DFT results

compound & symmetry & system & theory & remark & result \\
\hline
Mn2NiPdAl4 & Pmmm & - & r2SCAN meta-GGA & - & average DOS within approximately ±0.4 eV of the Fermi level 0.437 states/eV per atom; spin polarization P close to the Fermi level 1.82 %; maximum atom-resolved spin moment 2.777 μ_B \\
KZnB3O6 & P-1 & holes & HSE06+SOC & - & thermopower S with 1e+18 carriers/cm³ at 300 K 703 μV K⁻¹; thermopower S with 1e+19 carriers/cm³ at 300 K 505 μV K⁻¹; thermopower S with 1e+20 carriers/cm³ at 300 K 308 μV K⁻¹; thermopower S with 1e+21 carriers/cm³ at 300 K 124 μV K⁻¹ \\
O6 Pb2 Ti1 Zr1 & R3m & H at an interstitial site & r2SCAN with HSE06 band edges & - & transition level ε(+1/−1) measured from the VBM 3.13 eV; transition level ε(+1/−1) measured down from the CBM 0.76 eV \\
Sc2O3 & Pna21 & - & r2SCAN meta-GGA & - & mean Bader basin volume V$_{Bader}$ of Sc 8.8 Å3; mean Bader basin volume V$_{Bader}$ of O 14.6 Å3 \\
MgTi4GaN2 & P-6m2 & - & r2SCAN meta-GGA & - & mean Bader basin volume V$_{Bader}$ of Mg 8.0 Å3; mean Bader basin volume V$_{Bader}$ of Ti 14.1 Å3; mean Bader basin volume V$_{Bader}$ of Ga 21.0 Å3; mean Bader basin volume V$_{Bader}$ of N 11.6 Å3 \\
C2 Ge1 S1 Ta4 & P-6m2 & - & r2SCAN meta-GGA & - & formation energy -0.67 eV per atom \\
Ag2PbGeS2Se2 & C2 & - & r2SCAN meta-GGA & - & m$_{e}$* 0.51 m_0 \\
Al1 Ir1 Mg1 Zr1 & F-43m & - & r2SCAN meta-GGA & signs depend on the cell's orientation & electronic contribution to the electro-optic coefficient r41 0.18 pm/V \\
bixbyite In2O3 & Ia-3 & vacancy of In next to a vacancy of O & r2SCAN meta-GGA & the host may rearrange around v_In–v_O(+2) & metastable transition level ε(+2/+1) measured from the VBM 0.80 eV \\
HfSnTe4 & C2/m & - & r2SCAN+D3(BJ) & - & formation energy -0.53 eV per atom \\
F12 Ge1 Te2 & Pnnm & - & r2SCAN+rVV10 & - & Ge phonon band center 315 cm^-1; Te phonon band center 178 cm^-1; F phonon band center 317 cm^-1 \\
Fe2 Pd8 Pt1 & Immm & - & r2SCAN meta-GGA & - & mean atomic volume 15.0 A^3/atom \\
Ca5 F1 Si3 & I4/mcm & - & r2SCAN meta-GGA & - & bulk modulus B$_{0}$ 49 GPa \\
Br6 Li2 Pt1 & P-31m & isolated sheet, 2-layer stack & MACE-MPA-0+D3(BJ) (machine-learned potential) & - & energy of cleavage 0.19 J m-2 \\
cubic Laves phase YbIr$_{2}$ & - & (311)-oriented surface, top layer Yb, then 3 Ir & r2SCAN meta-GGA & - & work function φ 3.79 eV \\
B12 Ho1 & Fm-3m & (111)-oriented surface, top layer 3 B, then Ho and, on the other side, top layer 6 B, then 3 B & r2SCAN meta-GGA & - & average surface formation energy 3.09 J m-2; mean direction-averaged surface stress (tensile positive) 0.9 N/m \\
As1 Cu1 F6 & Fm-3m & - & r2SCAN meta-GGA & - & B/G ratio 3.96; longitudinal sound velocity 4.63 km/s; speed of sound (transverse waves) 2.01 km/s; average acoustic velocity 2.27 km/s; Debye temperature 276 K; minimum lattice thermal conductivity κ$_{min}$ 0.80 W/m-K \\
Zr3Pd4Bi2Sb2 & I-42m & - & r2SCAN meta-GGA & - & mean atomic volume 23.6 A^3/atom \\
rutile TiO2 & P42/mnm & Mg on Ti's site next to interstitial H & r2SCAN meta-GGA & sensitive to the host's soft mode & E$_{bind}$ (Mg$_{Ti}^{-2}$ + H$_{i}^{+1}$ → (Mg$_{Ti}$–H$_{i}$)$^{-1}$, positive if bound) 0.10 eV \\
zircon-type ScAsO4 & I41/amd & interstitial Sc & r2SCAN with HSE06 band edges & - & zero-phonon line (ZPL) for hole capture at q = -1 4.13 eV; reorganisation energy λ for hole capture by a centre of charge -1 1.78 eV; ⟨ħω⟩ (h⁺ capture, initial q = -1) 31 meV; classical energy barrier for hole capture by multiphonon emission at charge -1 0.78 eV; vertical emission energy for radiative hole capture by the -1 state 2.35 eV; photoluminescence linewidth at 300 K for recombination of a valence-band hole with the defect in charge state -1 0.75 eV \\
K2 Mg1 P2 S6 & P2$_{1}$/c & - & r2SCAN+rVV10 & - & mean Bader basin volume V$_{Bader}$ of K 21.9 Å3; mean Bader basin volume V$_{Bader}$ of Mg 5.9 Å3; mean Bader basin volume V$_{Bader}$ of P 10.8 Å3; mean Bader basin volume V$_{Bader}$ of S 32.6 Å3 \\
Ca4 N2 Sn3 Sr3 & Cmmm & - & r2SCAN meta-GGA & - & unscreened plasma frequency 1.33 eV; root-mean-square Fermi velocity 3.82 ×10⁵ m/s; bulk resistivity × electron mean free path 116 ×10⁻¹⁶ Ω m²; min. plasma freq. 0.49 eV; Drude plasma energy (maximum over directions) 1.80 eV; resistivity–mean free path product along the best axis 65.6 ×10⁻¹⁶ Ω m² \\
Ag1 Cu1 O10 Se4 & P-1 & - & HSE06+D3(BJ) & - & calculated band gap 1.77 eV \\
Be1 Hg1 Te2 & I-42d & missing Hg atom, at the chemical potential limit most favorable to the defect & r2SCAN+rVV10 with HSE06 band edges & - & E$_{form}$ at the VBM (q = +4) 2.62 eV; E$_{form}$ at the VBM (q = +3) 2.09 eV; E$_{form}$ at the VBM (q = +2) 1.79 eV; E$_{form}$ at the VBM (q = 0) 1.63 eV; E$_{form}$ at the VBM (q = -2) 2.11 eV \\